[MACE-MPA-0 (machine-learned potential)] RuNi2Ge4 (R-3m, no. 166): unit cell volume (hexagonal axes) = 322.6 Å³, number of formula units Z = 3, volume per atom = 15.36 Å³
[r2SCAN] BaSbO3 (C2/m, no. 12): cell volume V (Z = 8) = 622.0 Å³
[PBEsol] Zr4C2NO (P2/m, no. 10): unit cell volume = 98.39 Å³, number of formula units Z = 1, volume per atom = 12.30 Å³
[r2SCAN] Pr10Si6O20(CN2)N4 (P-1, no. 2): cell volume V (43 atoms) = 591.2 Å³
[MACE-MPA-0 (machine-learned potential)] ScAgO3 (Pm-3m): unit cell volume = 64.31 Å³, number of formula units Z = 1, volume per atom = 12.86 Å³
[r2SCAN+SOC] AgAl (Cmme, no. 67): unit cell volume (Z = 8) = 262.2 Å³
[PBE] Dy2O2ICl (Cmcm, no. 63): volume of the unit cell = 620.4 Å³, number of formula units Z = 4
[r2SCAN] scandium(III) molybdate (Sc2Mo3O12) (C2/c, no. 15): volume of the conventional unit cell (Z = 4) = 819.4 Å³
[r2SCAN] dicesium disulfide (Cs2S2) (Immm, no. 71): volume of the conventional unit cell = 344.5 Å³, number of formula units Z = 2, volume per atom = 43.06 Å³
[r2SCAN+rVV10] CsTmHgS3 (Cmcm): volume of the conventional unit cell (Z = 4) = 658.8 Å³, volume per atom = 27.45 Å³
[vdW-DF] lutetium polonide (LuPo) (Fm-3m, no. 225): unit cell volume (8 atoms) = 260.0 Å³
[r2SCAN+rVV10] SnWO5 (P-1, no. 2): cell volume (70 atoms) = 849.1 Å³, volume per atom = 12.13 Å³
[SCAN] InGa3Sb4 (P-43m): unit cell volume = 239.0 Å³, number of atoms in the cell = 8, volume per atom = 29.87 Å³
[r2SCAN] CuAgCdSnSTe3 (P1, no. 1): unit cell volume (Z = 1) = 235.6 Å³
[r2SCAN+rVV10] La3PSe2 (P-3m1): cell volume V = 167.7 Å³, number of formula units Z = 1
[r2SCAN+rVV10] GdBiS3 (R3c): volume of the unit cell (hexagonal axes) = 797.4 Å³, number of atoms in the cell = 30